First-principles data

r²SCAN with HSE06 band edges run on magnesium orthotitanate (Mg2TiO4) in P4_122, no. 91, F substitutional on O, site 8d at 0.03 0.26 0.75, in the growth that favours it most (remark: further charges may be stable) finished: formation energy with Fermi level in mid gap = -1.16 eV
r²SCAN+D4 run on Li2Ge2S5 in Pmm2, no. 25 finished: shear modulus = 14 GPa, Young's modulus = 36 GPa
DFT (r2SCAN) run on CrPd3Cu in C2/c finished: nearest neighbours (Pd–Cu) = 2.65 Å, nearest neighbours (Cr–Pd) = 2.66 Å
DFT (r2SCAN) run on MgBaGe in P6_3/mmc, no. 194 finished: energy of formation = -0.55 eV per atom
DFT (r2SCAN) run on GaIr4La in P6/mmm, no. 191 finished: states at the Fermi level per eV per atom of its element (La 5d) = 0.16, states at the Fermi level per eV per atom of its element (La 4f) = 0.061, states at the Fermi level per eV per atom of its element (Ir 5d) = 0.73, states at the Fermi level per eV per atom of its element (Ga 4s) = 0.035, states at the Fermi level per eV per atom of its element (Ga 4p) = 0.14
r²SCAN with HSE06 band edges run on NbLi7O6 in R3, no. 146, interstitial H (remark: further charges may be stable; The perfect crystal gains by a distortion that a defect or a carrier set off in another calculation, so it is probably unstable at 0 K, and these numbers are for the undistorted form) finished: transition level above valence band (+1/-1) = 4.28 eV, transition level below conduction band (+1/-1) = 1.08 eV
DFT (r2SCAN) run on SnPt7P2 in I4/mmm, no. 139 finished: nearest neighbours (Pt–P) = 2.42 Å, nearest neighbours (Pt–Sn) = 2.78 Å
r²SCAN with spin–orbit coupling run on PdLiF5 in C2/c, no. 15 finished: valence spin splitting = 0.00 meV, valence spin splitting coefficient α = 0.00 eV Å, conduction spin splitting = 0.00 meV, conduction spin splitting coefficient α = 0.00 eV Å
DFT (r2SCAN) run on n = 3 Ruddlesden–Popper Ti3Sr4O10 finished: mean longitudinal polar phonon = 79 meV
DFT (r2SCAN) run on Au4Ge in Cmmm, no. 65 finished: unscreened plasma energy of free electrons = 7.59 eV, least unscreened plasma energy over polarisations = 7.28 eV, plasmonic quality −ε1/ε2 at 633 nm = 1.0, sunlight absorbed by an opaque piece = 26 %, daylight through a 10 nm film = 34 %, width of hyperbolic range = 0.00 eV
hybrid DFT (HSE06) run on C-type yttrium(III) oxide, B substitutional on O (remark: further charges may be stable) finished: zero phonon line (hole capture at charge +2) = 3.56 eV, relaxation energy (hole capture at charge +2) = 0.96 eV, mean phonon energy (hole capture at charge +2) = 57 meV, lower bound on the Huang Rhys factor (hole capture at charge +2) = 17.0, classical barrier to nonradiative capture (hole capture at charge +2) = 1.74 eV, emission peak if radiative (hole capture at charge +2) = 2.59 eV
DFT (r2SCAN) run on Rh5Nb in Cmmm, no. 65 finished: calculated band gap = 0.00 eV
SevenNet-l3i5 (machine-learned potential) run on Ni6PdFe5 in Immm, no. 71 finished: energy of formation = -0.09 eV per atom
rev-vdW-DF2 run on antiperovskite Ca3SnO in Pm-3m, -3% uniaxial strain along [111] finished: lowest optical phonon at the zone centre (negative if imaginary) = 112.5 cm⁻¹
r²SCAN+rVV10 run on Y8GeSb5 in I-4, no. 82 finished: states at the Fermi level = 0.60 per eV per atom
r²SCAN+rVV10 run on SnCu3O5 in P2_1/c, no. 14 finished: largest atomic moment = 0.61 μB, magnetisation = 0.00 T, lead of parallel spins over the best other order = -58 meV per magnetic atom